V4Mn2Zn3C3 (space group #15)
functional: DFT-r2SCAN
total spin moment: 5.00 μB/formula unit

Fe7P6As (space group Cmc21)
functional: DFT-PBE
total spin moment: 0.00 μB/formula unit

CuCdGeO4 (space group #62)
functional: DFT-HSE06
total spin moment: 0.00 μB/formula unit

Sc5InSi2 (space group #140)
functional: DFT-r2SCAN
total spin moment: 0.84 μB/formula unit

Mg3Ag7In2 (space group I4/mmm)
functional: DFT-r2SCAN
total spin moment: 0.00 μB/formula unit

CoCuZnAl (space group #35)
functional: DFT-r2SCAN
remark: another spin order may be lower
total spin moment: 0.74 μB/formula unit

CsNaPdSb2 (space group #63)
functional: r²SCAN+rVV10
total spin moment: 0.00 μB/formula unit

CsKBe2O3 (space group #12)
functional: DFT-r2SCAN
total spin moment: 0.00 μB/formula unit